First-principles data

When Heusler CrRu<sub>2</sub>Ge(111) surface (terminated by half a layer of Ru over Cr) is calculated with r2SCAN meta-GGA, the work function is 4.30 eV.
When rhombohedral Co<sub>12</sub>YB<sub>6</sub>(10-11) surface (R-3m) (terminated by Y over 2 Co) is calculated with r2SCAN meta-GGA, the work function is 3.56 eV.
When monoclinic C<sub>14</sub>H<sub>18</sub>Cl<sub>2</sub>N<sub>2</sub>O<sub>2</sub>Ti (Cc) is calculated with r2SCAN+rVV10, the electron density of states mass is 11 m_e, the effective density of conduction states at 300 K is 8.9e+20 per cm³, the distance to the next conduction band is 0.00 eV, the hole mass is 10 m_e, the hole density of states mass is 7.3 m_e and the effective density of valence states at 300 K is 4.9e+20 per cm³.
We ran r2SCAN + spin-orbit coupling on electron transport in rhombohedral AlAsO<sub>3</sub> (R-3) and found that its Seebeck coefficient at 300 K (doping 1e+18 per cm³) is -690 μV/K, its Seebeck coefficient at 300 K (doping 1e+19 per cm³) is -492 μV/K, its Seebeck coefficient at 300 K (doping 1e+20 per cm³) is -294 μV/K and its Seebeck coefficient at 300 K (doping 1e+21 per cm³) is -107 μV/K.
We ran r2SCAN+rVV10 on orthorhombic BaNa<sub>4</sub>Cl<sub>6</sub> (Cmcm) and found that its electron effective mass is 1.00 electron masses.
We ran r2SCAN meta-GGA on Zr5Pd3 (Pmmm) and found that its electrons per atom (filled shells, Zr 4d) is 3.0, its band centre from the Fermi level (filled shells, Zr 4d) is -1.78 eV, its electrons per atom (filled shells, Pd 4d) is 9.2 and its band centre from the Fermi level (filled shells, Pd 4d) is -3.74 eV.
We ran r2SCAN meta-GGA on trigonal AmCuSe<sub>2</sub> (P3m1) and found that its unscreened plasma energy of free electrons is 2.58 eV, its least unscreened plasma energy over polarisations is 1.93 eV, its lowest plasmon is 15.38 eV, its sunlight absorbed by an opaque piece is 72 %, its daylight through a 10 nm film is 70 % and its width of hyperbolic range is 0.00 eV.
When La2YMgSiN5 (P-1) is calculated with r2SCAN+rVV10, the computed band gap is 0.56 eV.
When orthorhombic GeH<sub>3</sub>Cl (Cmc2<sub>1</sub>) (at 2 GPa) is calculated with HSE06+D3, the volume is 14.1 Å³ per atom.
We ran PET-MAD-S 1.6+D3(BJ) (machine-learned potential) on Sb4Se4Br3Cl (Cm) (remark: without LO-TO splitting) and found that its highest zone-center phonon is 222 cm⁻¹.
When Hf2CoB2 (Cmmm) is calculated with r2SCAN meta-GGA, the magnetic moment is 0.24 μB per atom.
When monoclinic ordered TiNiSi<sub>0.5</sub>Ge<sub>0.5</sub> (P2<sub>1</sub>/m) (at 8 GPa) is calculated with DFT-LDA (remark: doubtful: the average over energy may be far from the value at the Fermi level itself, and can even change the other way), the density of states within about 0.4 eV of the Fermi level is 0.523 states/eV per atom.